DFT results

LDA gives tetragonal NaAlSiS4 (#82) a cell volume V (Z = 2) of 295.1 Å³.